Calculated properties

With r²SCAN+rVV10, we obtain for C2H2CdIN3S (space group Pbcn) an electron mass (along a) of 3.2 m_e, an electron mass (along b) of 4.9 m_e and an electron mass (along c) of 6.5 m_e.

With r²SCAN, we obtain for Na2Mg2WO6 (space group C2/m) an electron mass (at 2° from the normal to the ab plane) of 9.5 m_e and an electron mass (across that direction) of 1.6 m_e.

With r²SCAN+U, we obtain for orthorhombic CrNO5Ta2 (space group #31) an electron mass (along a) of 1.0 m_e, an electron mass (along c) of 1.4 m_e and an electron mass (along b) of 1.4 m_e.

With r²SCAN+U, we obtain for trigonal AcMoO8P2 (space group #147) an electron mass (in the ab plane) of 7.0 m_e and an electron mass (along c) of 11 m_e.

Calculations on monoclinic (NH4)2SrFe(CN)6·2H2O (space group #15) with r²SCAN+rVV10 yield an electron mass (along c) of 2.2 m_e, an electron mass (normal to the bc plane) of 5.2 m_e and an electron mass (along b) of 5.5 m_e.

Calculations on orthorhombic ClCsNO4Tc (space group #19) with r²SCAN yield an electron mass (along c) of 16 m_e, an electron mass (along b) of 32 m_e and an electron mass (along a) of 34 m_e.

Calculations on monoclinic CrF4Tl (space group #15) with r²SCAN+U yield an electron mass (along b) of 1.1 m_e and an electron mass (along c) of 1.2 m_e.

With r²SCAN+rVV10, we obtain for trigonal LuNaP2Se6 (space group #163) an electron mass (in the ab plane) of 1.1 m_e and an electron mass (along c) of 6.0 m_e.

With r²SCAN+rVV10, we obtain for orthorhombic C2H6Se2 (space group #43) an electron mass (along b) of 0.20 m_e and an electron mass (along c) of 2.1 m_e.

With r²SCAN+rVV10, we obtain for C18H24N10O12Zn (space group P-1) an electron mass (at 13° from [110]) of 4.3 m_e, an electron mass (at 22° from [1−10]) of 13 m_e and an electron mass (at 20° from the normal to the ab plane) of 40 m_e.

Calculations on MgVP4O12 (space group C2/c) with r²SCAN+U yield an electron mass (at 15° from the normal to the bc plane) of 0.50 m_e, an electron mass (along b) of 0.52 m_e and an electron mass (at 15° from c) of 0.58 m_e.

Calculations on monoclinic Cl8RbTl2W (space group #10) with r²SCAN+U+rVV10 yield an electron mass (at 9° from the normal to the bc plane) of 1.3 m_e, an electron mass (at 9° from c) of 3.5 m_e and an electron mass (along b) of 28 m_e.

With r²SCAN, we obtain for cristobalite-He II (HeO2Si) an electron mass (in the ab plane) of 0.83 m_e and an electron mass (along c) of 0.87 m_e.

With r²SCAN, we obtain for beta-N2SZr2 an electron mass (in the ab plane) of 0.35 m_e and an electron mass (along c) of 0.85 m_e.

Calculations on tetragonal Cd2InLiS4 (space group #121) with r²SCAN yield an electron mass (in the ab plane) of 0.24 m_e and an electron mass (along c) of 0.25 m_e.

With r²SCAN+rVV10, we obtain for monoclinic Ac2Br8Sn (space group #12) an electron mass (along b) of 0.49 m_e, an electron mass (at 5° from the normal to the ab plane) of 3.1 m_e and an electron mass (at 5° from a) of 11 m_e.

Calculations on trigonal Li2N2Zr (space group #164) with r²SCAN yield an electron mass (in the ab plane) of 0.58 m_e and an electron mass (along c) of 5.0 m_e.

Calculations on rhombohedral CaO8P2Sr2 (space group #166) with r²SCAN yield an electron mass (in the ab plane) of 0.51 m_e and an electron mass (along c) of 0.65 m_e.

Calculations on rhombohedral CdI4Mg (space group #166) with r²SCAN+rVV10 yield an electron mass (in the ab plane) of 0.46 m_e and an electron mass (along c) of 11 m_e.

With r²SCAN, we obtain for monoclinic Li2Na2P2S6 (space group #12) an electron mass (at 19° from the normal to the ab plane) of 0.36 m_e, an electron mass (along b) of 0.42 m_e and an electron mass (at 19° from a) of 2.2 m_e.

Calculations on tetragonal HfNa6O5 (space group #107) with r²SCAN yield an electron mass (in the ab plane) of 0.45 m_e and an electron mass (along c) of 0.46 m_e.

Calculations on Pd2Te3 (space group Pmmn) with r²SCAN+rVV10 yield an electron mass (along c) of 0.37 m_e, an electron mass (along a) of 0.52 m_e and an electron mass (along b) of 0.53 m_e.

With r²SCAN+U, we obtain for tetragonal CsF4Ti (space group #129) an electron mass (in the ab plane) of 23 m_e.

Calculations on CsGaCl4 (space group Pnma) with r²SCAN+rVV10 yield an electron mass (along b) of 0.48 m_e, an electron mass (along c) of 0.68 m_e and an electron mass (along a) of 0.90 m_e.

With r²SCAN+rVV10, we obtain for trigonal CeCs2LaSe4 (space group #164) an electron mass (in the ab plane) of 5.7 m_e and an electron mass (along c) of 7.4 m_e.

Calculations on monoclinic BrClCu2IK (space group #11) with r²SCAN+rVV10 yield an electron mass (at 2° from a) of 0.33 m_e, an electron mass (along b) of 0.42 m_e and an electron mass (at 2° from the normal to the ab plane) of 0.48 m_e.

Calculations on triclinic C4H14N3O12S2Tb (space group #2) with r²SCAN+rVV10 yield an electron mass (at 13° from [110]) of 30 m_e.

With r²SCAN, we obtain for KCuO2 (space group Cmcm) an electron mass (along c) of 0.68 m_e, an electron mass (along b) of 3.6 m_e and an electron mass (along a) of 6.9 m_e.

Calculations on monoclinic CrCuO8P2 (space group #11) with r²SCAN+U yield an electron mass (along b) of 3.4 m_e and an electron mass (along a) of 8.2 m_e.

Calculations on monoclinic LaN3O9 (space group #14) with r²SCAN+rVV10 yield an electron mass (at 2° from c) of 3.6 m_e, an electron mass (along b) of 4.0 m_e and an electron mass (at 2° from the normal to the bc plane) of 7.2 m_e.

Calculations on monoclinic AgBaF6Zn (space group #5) with r²SCAN yield an electron mass (at 2° from [101]) of 14 m_e, an electron mass (along b) of 22 m_e and an electron mass (at 5° from [10−1]) of 43 m_e.

Calculations on tetragonal BeCu2S4Si (space group #121) with r²SCAN yield an electron mass (in the ab plane) of 0.41 m_e and an electron mass (along c) of 2.3 m_e.